DFT results

With r²SCAN, we obtain for FeCo3 (Pmma) a nearest-neighbour Co–Co distance of 2.42 Å and a d_NN(Fe–Co) of 2.42 Å.
Calculations on O6PuRa2Y (Fm-3m, cubic) with r2SCAN+U yield a d_NN(Pu–O) of 2.14 Å, a d_NN(Y–O) of 2.25 Å and a d_NN(Ra–O) of 3.10 Å.
Calculations on AlInSn (F-43m, cubic) with r²SCAN yield a d_NN(Al–Sn) of 2.93 Å and a d_NN(In–Al) of 2.93 Å.
With r²SCAN, we obtain for LaN6Ta4 (Cmcm, orthorhombic) a d_NN(Ta–N) of 1.99 Å and a d_NN(La–N) of 2.55 Å.
Calculations on Ge4Ir3La2Pd (P-4m2, tetragonal) with r²SCAN yield a d_NN(Ir–Ge) of 2.46 Å, a d_NN(Pd–Ge) of 2.54 Å and a d_NN(La–Ge) of 3.26 Å.
With r2SCAN+rVV10, we obtain for CH6CaCl3N3 (Pnma) a d_NN(N–H) of 1.01 Å, a d_NN(C–N) of 1.33 Å, a d_NN(H–Cl) of 2.32 Å and a d_NN(Ca–Cl) of 2.70 Å.
With r2SCAN+rVV10, we obtain for Ba2ErInS5 (Cmc21) a d_NN(In–S) of 2.40 Å, a d_NN(Er–S) of 2.60 Å and a d_NN(Ba–S) of 3.14 Å.
Calculations on Fe3Sc2W (P63/mmc, hexagonal) with r²SCAN yield a nearest-neighbour Fe–Fe distance of 2.47 Å, a d_NN(W–Fe) of 2.54 Å and a d_NN(Sc–Fe) of 2.90 Å.